Calculated properties

With r2SCAN meta-GGA, we obtain for trigonal Au2Ga2Sn [P-3m1, no. 164] a volume of the unit cell (Z = 1) of 104.7 Å³. Calculations on cubic PbPo [F-43m, no. 216] with r²SCAN+rVV10+SOC yield a volume of the unit cell (Z = 4) of 400.5 Å³. With rVV10, we obtain for C6H11Cl3O2 [P21/c] a volume of the unit cell of 873.4 Å³ and a number of atoms in the cell of 88. Calculations on CdI2-type SiS2 [P-3m1, no. 164] with HSE06+D3 yield a volume of the unit cell (Z = 1) of 51.51 Å³ and a volume per atom of 17.17 Å³.